PET-OMat-S (machine-learned potential) run on rhombohedral GaMg3Ca2 [R-3m, No. 166] finished: unit cell volume (hexagonal axes, Z = 3) = 468.9 Å³
DFT (r2SCAN) run on trigonal Ta4Sr5O15 [P-3m1, No. 164] finished: unit cell volume (24 atoms) = 320.2 Å³
r2SCAN0 run on Cr5Si3 [I4/mcm] finished: unit cell volume = 479.7 Å³, number of atoms in the cell = 32, volume per atom = 14.99 Å³
SevenNet-l3i5 (machine-learned potential) run on monoclinic GaAl2InSc2N6 [Pm, No. 6] finished: unit cell volume = 125.9 Å³, number of formula units Z = 1
DFT (r2SCAN) run on tetragonal InCa2Si2 [P4/mbm, No. 127] finished: unit cell volume = 231.4 Å³, number of formula units Z = 2
DFT (r2SCAN) run on tetragonal InFeSc2C [P4/mmm, No. 123] finished: unit cell volume = 81.70 Å³, number of formula units Z = 1
HSE06+D3(BJ) run on trigonal Mo2ZrSe8 [P-3m1, No. 164] finished: unit cell volume (11 atoms) = 292.0 Å³, volume per atom = 26.55 Å³
PBE0 run on Pb3BiV3O12 [Cc] finished: unit cell volume (Z = 4) = 1284 Å³, volume per atom = 16.90 Å³
DFT (r2SCAN) run on cubic AlPu3 [Pm-3m, No. 221] finished: unit cell volume = 100.2 Å³, number of atoms in the cell = 4
BEEF-vdW run on monoclinic Sn2Au2Ca [P21/m, No. 11] finished: unit cell volume (10 atoms) = 262.9 Å³
r2SCAN+rVV10 run on rhombohedral WCl6 (tungsten(VI) chloride) [R-3, No. 148] finished: unit cell volume (hexagonal axes, Z = 3) = 527.7 Å³
SevenNet-l3i5 (machine-learned potential) run on tetragonal BiCoRh2 [I4/mmm, No. 139] finished: unit cell volume (8 atoms) = 129.0 Å³, volume per atom = 16.13 Å³